- orthorhombic intermetallic V6CrNi (space group Cmmm, #65): r²SCAN unscreened plasma energy of free electrons 4.07 eV, least unscreened plasma energy over polarisations 3.42 eV, lowest plasmon 10.78 eV, plasmonic quality −ε1/ε2 at 633 nm 0.22, sunlight absorbed by an opaque piece 33 %, daylight through a 10 nm film 17 %
- Sr4GaSb4 (space group P42/nmc): r²SCAN+rVV10 unscreened plasma energy of free electrons 1.83 eV, least unscreened plasma energy over polarisations 1.75 eV, lowest plasmon 12.17 eV, sunlight absorbed by an opaque piece 70 %, daylight through a 10 nm film 49 %, width of hyperbolic range 0.00 eV